According to r2SCAN+D3(BJ), Ta2ZrMgO8 (P2, no. 3) has a computed widest gap in the density of states around E_F of 4.404 eV and a computed energy gap between occupied and unoccupied states of 4.404 eV. According to r2SCAN, Pd5PtIn6 (Cmmm) has a plasma energy of 7.02 eV, a √⟨v_F²⟩ of 10.4 ×10⁵ m/s, a product of resistivity and mean free path of 10.6 ×10⁻¹⁶ Ω m², a minimum plasma energy ħω_p of 6.77 eV, a largest principal plasma frequency of 7.34 eV and a resistivity–mean free path product along the best axis of 9.80 ×10⁻¹⁶ Ω m². At the r2SCAN level, La5Mg (R32) shows a single-crystal elastic constant C11 of 42.2 GPa, a single-crystal elastic constant C12 of 16.2 GPa, a single-crystal elastic constant C13 of 15.7 GPa, a single-crystal elastic constant C33 of 38.4 GPa, a single-crystal elastic constant C44 of 13.5 GPa and a single-crystal elastic constant C14 of 0.6 GPa. At the r2SCAN level, Fe2CaAsN (Cmcm, no. 63) shows a bulk modulus of 106 GPa. According to r2SCAN + spin-orbit coupling, SnHgAg2TeSe3 (Cm, no. 8) (remark: The undoped crystal's own electrons and holes change the coefficient by 10 μV/K or more up to 10¹⁹ per cm³ at 300 K, up to 10²⁰ at 600 K and up to 10²⁰ at 900 K, and the second set's often at heavier doping and lower temperature too. Those values, of which some even have their sign reversed, hang on the gap, and on giving electrons and holes the same relaxation time. r2SCAN can close a real gap. HSE06 gives these bands a gap of 0.23 eV) has a Seebeck coefficient at zero doping and 300 K with 1/τ(E) ∝ DOS(E) of -107 μV/K, a Seebeck coefficient at zero doping and 600 K with 1/τ(E) ∝ DOS(E) of -72 μV/K and a Seebeck coefficient at zero doping and 900 K with 1/τ(E) ∝ DOS(E) of -52 μV/K. According to r2SCAN, C13H14ClN5 (P-1, no. 2) has a r2SCAN E_g w/o SOC of 2.40 eV. According to r2SCAN, a (107)-oriented Pd2Na4O surface (I4/mmm, no. 139) (remark: perhaps lowered by a distortion) has a specific surface energy of 0.47 J m⁻². According to r2SCAN, Ag3Sc2Ca (P4/mmm, no. 123) has an interband contribution to ε_2 at 3 eV of 6.4 and an interband contribution to ε_2 at 5 eV of 4.8. At the r2SCAN level, AlGaAu2La (P4/nmm, no. 129) shows an average QTAIM charge of La of 1.63 e, an average QTAIM charge of Au of -1.76 e, an average QTAIM charge of Ga of 0.26 e and an average QTAIM charge of Al of 1.63 e. At the r2SCAN+rVV10 level, PbEu3I8 (P3m1) shows an effective mass of holes in the a–b plane of 12 m0. According to r2SCAN, SnMnAg2S4 (Pmn21, no. 31) has a net magnetization of 0.00 μ_B/atom. At the r2SCAN level, GaCu6O8Cl (Fm-3m, no. 225) shows an average QTAIM charge of Cu of 1.21 e, an average QTAIM charge of Ga of 1.97 e, an average QTAIM charge of Cl of -0.77 e and an average QTAIM charge of O of -1.06 e. At the r2SCAN level, Y6P5Te (C2/m, no. 12) (remark: metallic, and in good metals electrons carry most of the heat) shows a ratio of bulk to shear moduli (K/G) of 1.43, a longitudinal wave speed c_L of 5.94 km/s, a transverse acoustic velocity of 3.57 km/s, a v_m of 3.95 km/s, a T_D of 409 K and a minimal lattice thermal conductivity (k_min) of 0.88 W m-1 K-1. At the r2SCAN level, GaCuAg2S4 (I-42m, no. 121) shows a net magnetization of 0.00 μ_B/atom. According to r2SCAN+rVV10, PbTlBr2Cl (Cmcm, no. 63) has an electron effective mass for density of states calculations of 0.86 m0, a 300 K effective density of conduction-band states N_C of 2e+19 cm⁻³, an E_CB2 − E_CB1 of 0.03 eV, a hole eff. mass of 0.88 m0, a m*_DOS,h of 1.4 m0 and a valence-band effective DOS at 300 K of 3.9e+19 cm⁻³. At the Boltzmann equation in r2SCAN level, ZnGeAsP (Cc) (temperature: 300) shows a r2SCAN direction-averaged lattice thermal conductivity κ_L at 300 K of 22.0 W m-1 K-1, a r2SCAN BTE phonon thermal conductivity κ_ph in the direction of poorest heat conduction at 300 K of 20.77 W m-1 K-1, a lattice thermal conductivity anisotropy ratio κ_max/κ_min at 300 K (BTE, r2SCAN) of 1.13, a mean relative phonon linewidth at 300 K (BTE, r2SCAN) of 0.71 % and a relative coherence contribution to the lattice thermal conductivity at 300 K (BTE, r2SCAN) of 0.36 %. At the r2SCAN level, Tb3GaO6 (Cmc21) shows a Froehlich coupling parameter of the electron polaron of 1.79, a stabilisation energy of the electron polaron of 120 meV, an electron-polaron mass m_pol of 0.64 m0, a Fröhlich electron-phonon coupling parameter for holes of 4.53, an E_b (hole polaron) of 317 meV and an average LO phonon energy of 66 meV. At the r2SCAN level, Li3CaCoN3 (R-3) shows an average Bader volume of Li of 3.0 Å^3, an average Bader volume of Ca of 12.5 Å^3, an average Bader volume of Co of 11.0 Å^3 and an average Bader volume of N of 18.2 Å^3. At the r2SCAN+U level, CrBiNa2F8 (Cmmm, no. 65) shows a Bi quadrupolar coupling magnitude of 395 MHz, a highest NQR transition frequency for Bi of 61.0 MHz, a main component V_zz of the EFG tensor at Cr of -6.04 ×10²¹ V/m², an electric field gradient asymmetry η at the chromium nucleus of 0.31, a Cr quadrupolar coupling magnitude of 21.9 MHz and a highest NQR transition frequency for Cr of 11.1 MHz. At the r2SCAN level, amorphous Ni0.5W0.22B0.28 (remark: a learned potential made the glass) shows a phonon heat capacity C_v(100 K) in the harmonic approximation of 0.153 kJ/(kg K), a phonon heat capacity C_v(150 K) in the harmonic approximation of 0.211 kJ/(kg K), a phonon heat capacity C_v(200 K) in the harmonic approximation of 0.248 kJ/(kg K), a phonon heat capacity C_v(250 K) in the harmonic approximation of 0.272 kJ/(kg K), a phonon heat capacity C_v(300 K) in the harmonic approximation of 0.289 kJ/(kg K) and a phonon heat capacity C_v(400 K) in the harmonic approximation of 0.309 kJ/(kg K). According to EAM (force field), PdNiPt8 (P4/m, no. 83) (biaxial ε_∥ = +1.6%, (001) plane) has a mean atomic volume of 14.7 Å³ per atom. According to r2SCAN+rVV10 shifted to the HSE06 gap, PdPrI (P-3m1, no. 164) has a refractive index for 589 nm light polarised normal to the c axis of 2.60 and a c-axis refractive index at 589 nm of 2.52. At the PBEsol level, Cr8N (P42/mnm) (on the lattice of V8N) shows a ⟨d_NN⟩ of 2.167 Å and an average distance from the Cr site to its first coordination shell of 2.479 Å. At the PBEsol level, RuPtZr2Si2 (Pmn21, no. 31) shows a bulk modulus of 201 GPa.